DFT results

At the vdW-DF-C09 level, MnPtO4 in I41md (remark: not the ground state) shows a magnetic moment of 0.47 μB per atom. At the r²SCAN+U level, tetragonal ClKMoO5P in P4/nmm, #129 shows a magnetic moment of 0.00 μB per atom. At the r²SCAN + spin-orbit coupling level, α-FHoS shows a undoped Seebeck coefficient (900 K) of -442 μV/K. At the r²SCAN+rVV10 level, rhombohedral Ba2IP in R-3m, #166 shows a formation energy of -1.71 eV per atom. According to DFT (r2SCAN), monoclinic Ag3Pd2 in C2/m, #12 has a volume of 16.2 Å³ per atom. According to a dielectric-dependent hybrid + spin-orbit coupling, the β-Al0.25In0.25Ga1.5O3/β-(Al0.625Ga0.375)2O3 heterojunction, (010) orientation, at the in-plane lattice constant of β-Ga2O3 (remark: this method failed a lab check: barrier for holes) has a hole barrier from the first layer into the second of 0.054 eV. At the DFT (r2SCAN) level, La4PN2 in Cmcm shows a magnetic moment of 0.06 μB per atom. According to GW (G₀W₀@r²SCAN), monoclinic F5MnMo in C2/c, #15 has a calculated band gap of 4.61 eV. According to r²SCAN+U, monoclinic CoF6PbRb2 in C2/m, #12 has a formation energy of -2.68 eV per atom. According to r²SCAN+rVV10 shifted to the HSE06 gap, tetragonal BrIO2Y2 in P4mm, #99 has a refractive index at 589 nm (across c) of 2.15 and a refractive index at 589 nm (along c) of 2.03. According to PBE+D3, zinc-blende BeTe has a formation energy of -0.30 eV per atom. At the hybrid DFT (HSE06) level, a vacant Si site in trigonal ScSiTe3 in P-31m, #162 (remark: further charges may be stable) shows a transition level above valence band (+2/+1) of 0.38 eV, a transition level below conduction band (+2/+1) of 0.86 eV, a transition level above valence band (+1/0) of 0.48 eV, a transition level below conduction band (+1/0) of 0.76 eV, a transition level above valence band (0/-1) of 0.73 eV and a transition level below conduction band (0/-1) of 0.51 eV. At the r²SCAN+rVV10 level, monoclinic HgO4Re in P2_1/c, #14 shows a shear modulus of 11.9 GPa, a Young's modulus of 31.0 GPa, a Poisson ratio of 0.30, a density of 7.62 g/cm³, a hydrostatic bulk modulus of 24.7 GPa and a universal anisotropy index of 1.3. As measured, HgO4Re (phase not stated) has a density of 7.23 g/cm³. At the DFT (r2SCAN) level, Rb2Pu3O8(TeO3)2 in P-1 shows an electron mass (at 8° from the normal to the bc plane) of 29 m_e. According to DFT (r2SCAN), orthorhombic Ir2Re in Cmcm, #63 has a states at Fermi level with spin-orbit coupling of 0.52 per eV per atom. According to DFT (r2SCAN), rhombohedral HfN8Na4U3 in R-3m, #166 has a magnetic moment of 0.00 μB per atom.